Hf5O2N5 (Cm, monoclinic) by r2SCAN -> permittivity at 633 nm (ε1) 5.2, permittivity at 633 nm (ε2) 3.3
La4Rh3Pd (Pmm2, orthorhombic) by r2SCAN -> permittivity at 633 nm (ε1) 3.2, permittivity at 633 nm (ε2) 25
H2ICl2 (C2/c, monoclinic) by r²SCAN+rVV10 -> permittivity at 633 nm (ε1) 1.9, permittivity at 633 nm (ε2) 0.10
CaSi (Cmcm, orthorhombic) by r2SCAN -> permittivity at 633 nm (ε1) 11, permittivity at 633 nm (ε2) 9.4
LaRuRh2Ga4 (R-3m, rhombohedral) by r2SCAN -> permittivity at 633 nm (ε1) 0.36, permittivity at 633 nm (ε2) 14
FeNiGa (P3m1, trigonal) by r2SCAN -> permittivity at 633 nm (ε1) -2.0, permittivity at 633 nm (ε2) 17
BaAl3Si (I4mm) by r2SCAN -> permittivity at 633 nm (ε1) 6.2, permittivity at 633 nm (ε2) 27
Ta2Ir3B5 (Imm2, orthorhombic) by r2SCAN -> permittivity at 633 nm (ε1) 8.4, permittivity at 633 nm (ε2) 25
SrRhSn4 (Cmcm) by r2SCAN -> permittivity at 633 nm (ε1) -9.9, permittivity at 633 nm (ε2) 21
CoNiIrGa (F-43m, cubic) by r2SCAN -> permittivity at 633 nm (ε1) -10, permittivity at 633 nm (ε2) 20
NiAgZn4 (C2/m, monoclinic) by r2SCAN -> permittivity at 633 nm (ε1) -4.6, permittivity at 633 nm (ε2) 17
Ca3Ir2Zn9 (Immm, orthorhombic) by r2SCAN -> permittivity at 633 nm (ε1) -10, permittivity at 633 nm (ε2) 16
Y2Pd2Ga (Immm, orthorhombic) by r2SCAN -> permittivity at 633 nm (ε1) -7.1, permittivity at 633 nm (ε2) 14
SrPdSnSi2 (I4mm, tetragonal) by r2SCAN -> permittivity at 633 nm (ε1) 1.9, permittivity at 633 nm (ε2) 15
Ir4Au2B3 (Amm2) by r2SCAN -> permittivity at 633 nm (ε1) 2.7, permittivity at 633 nm (ε2) 18
Hf10Ga3Sb3 (P-62m, hexagonal) by r2SCAN -> permittivity at 633 nm (ε1) 3.6, permittivity at 633 nm (ε2) 22
NaSiP (Cmcm, orthorhombic) by r2SCAN -> permittivity at 633 nm (ε1) 8.6, permittivity at 633 nm (ε2) 1.3
Y2RuPd (P4/mmm, tetragonal) by r2SCAN -> permittivity at 633 nm (ε1) 0.56, permittivity at 633 nm (ε2) 13
MgZn2-type YRe2 by r2SCAN -> permittivity at 633 nm (ε1) -8.4, permittivity at 633 nm (ε2) 28
Y2Rh2Al (C2/c, monoclinic) by r2SCAN -> permittivity at 633 nm (ε1) -0.61, permittivity at 633 nm (ε2) 17
TaVMo14 (Cmmm, orthorhombic) by r2SCAN -> permittivity at 633 nm (ε1) -0.71, permittivity at 633 nm (ε2) 30
Ni2Si3 (P63/mmc, hexagonal) by r2SCAN -> permittivity at 633 nm (ε1) 1.7, permittivity at 633 nm (ε2) 12